Computed values

When monoclinic FeMn$_2$N$_8$Sr$_8$ in No. 12 is calculated with r2SCAN meta-GGA, the DOS spin polarization at E$_F$ is 100 %.
We ran r2SCAN+U on monoclinic CeO$_{12}$Sr$_3$Ti$_4$ in No. 6 and found that its DOS spin polarization at E$_F$ is -89 %.